Calculated properties

Q: What does r2SCAN give for TiWAs2 (Pmc2_1)?
A: The unit cell volume (8 atoms) is 133.5 Å³.

Task: estimate the PET-MAD-S 1.6 (machine-learned potential) result for Cd3HgSe3Te (Cm).
Answer: unit cell volume 489.0 Å³ and number of formula units Z 2

Task: estimate the r2SCAN result for ErNi2P2 (I4/mmm).
Answer: cell volume V (10 atoms) 136.4 Å³

Q: What does PBEsol give for NiTa3Nb2Ru6 (P4mm)?
A: The cell volume is 179.4 Å³, the number of atoms in the cell is 12 and the volume per atom is 14.95 Å³.

Task: estimate the r2SCAN result for Mn5AgGe4 (Amm2).
Answer: cell volume (160 atoms) 2651 Å³ and volume per atom 16.57 Å³

Task: estimate the PBEsol result for Ca2Y3Bi4Hf3O8 (Amm2).
Answer: unit-cell volume (40 atoms) 734.0 Å³ and volume per atom 18.35 Å³

Task: estimate the WC result for BeO (P42/mnm).
Answer: cell volume 58.22 Å³ and number of formula units Z 4

Q: What does r2SCAN+U give for W4MoO12 (P1)?
A: The volume of the conventional unit cell is 425.3 Å³ and the number of formula units Z is 2.

Task: estimate the PBEsol result for Zr2ZnAl (Cmmm).
Answer: volume of the conventional unit cell 146.2 Å³ and number of formula units Z 2

Task: estimate the LDA result for ZnTe (R-3m).
Answer: unit-cell volume (hexagonal axes, Z = 6) 315.4 Å³

Q: What does r2SCAN give for ScNbBi (Fmmm)?
A: The volume of the unit cell (Z = 8) is 536.1 Å³.

Task: estimate the MACE-MPA-0 (machine-learned potential) result for Cu2ZnPbSe4 (Fmm2).
Answer: unit cell volume (32 atoms) 791.7 Å³

Q: What does r2SCAN give for Na2MgPb (P63/mmc)?
A: The cell volume V (8 atoms) is 227.7 Å³.

Task: estimate the r2SCAN+rVV10 result for SrSiO3 (P2_12_12_1).
Answer: unit-cell volume 279.4 Å³ and number of formula units Z 4

Q: What does PBE give for cubic K3Sb?
A: The unit cell volume (Z = 4) is 627.6 Å³ and the volume per atom is 39.22 Å³.

Q: What does PBE give for CuP2 (P2_1/c)?
A: The volume of the conventional unit cell (12 atoms) is 195.6 Å³.